Calculated properties

Compound, Space group, Method, Bulk modulus [GPa]
Ag(NO₃)₂, C2/c, r²SCAN+rVV10, 26
Ga3AlAs2Sb2, Pmm2, DFT (PBEsol), 59
Hg₃FeO₂F₆, R-3m, r²SCAN+U+rVV10, 82
Ti₄MoN₄, I4/m, r2SCAN meta-GGA, 274